Task: estimate the r2SCAN meta-GGA result for tetragonal Al4As2NP in P-42m, tetragonal.
Answer: volume of the unit cell (Z = 1) 147.2 Å³

Q: What does r2SCAN meta-GGA give for monoclinic C2CaKO6 in C2/c, monoclinic?
A: The volume of the unit cell is 546.8 Å³ and the number of formula units Z is 4.

Task: estimate the Tersoff (force field) result for 27R-CSi in R3m, rhombohedral.
Answer: volume of the unit cell (hexagonal axes, Z = 27) 529.1 Å³ and volume per atom 9.797 Å³

Task: estimate the MACE-MPA-0 (machine-learned potential) result for 2H-AgInO2 in P63/mmc.
Answer: volume of the unit cell (8 atoms) 124.6 Å³